DFT results

LaNiIn4 (space group Pmma) by r²SCAN → formation energy -0.4 eV atom⁻¹